DFT results

1. Mo₂MnSi₂ [P4/mbm, no. 127]: r2SCAN magnetic moment 0.00 μB/formula unit
2. Na₂ScNiF₇ [Imma, no. 74]: PBE+U magnetic moment 0.00 μB per formula unit
3. Hf₃TiNbN₅ [Cm, no. 8]: PBEsol net magnetic moment 0.00 μB per formula unit
4. LuCuZnAl [F-43m]: r2SCAN net moment m per formula unit 0.00 μ_B
5. FeTiF6 [P-1]: HSE06 (remark: not the ground state) magnetic moment 0.00 μB/formula unit
6. Ca₂PuIr₂ [Immm, no. 71]: r2SCAN net magnetic moment 0.00 μB/formula unit
7. Lu₃Co₉In₂ [Cmmm, no. 65]: r2SCAN (remark: the magnetic order is undecided) total spin moment per formula unit 14.18 μB
8. PbHg₇Zn₂₄S₃₂ [Cm, no. 8]: r2SCANh magnetic moment 0.00 μB/formula unit
9. Li₂CdSiS₄ [Pmn2₁, no. 31]: r2SCAN+rVV10 magnetic moment per formula unit 0.00 μB
10. Ge2Te3 [P-31m]: HSE06+D3 total magnetic moment 0.00 μB per formula unit
11. ScAlZrSe₅ [P6₃mc, no. 186]: r2SCAN+rVV10 total spin moment 0.00 μB/formula unit
12. TeSe [P1, no. 1]: r2SCAN+rVV10 net moment m per formula unit 0.00 μ_B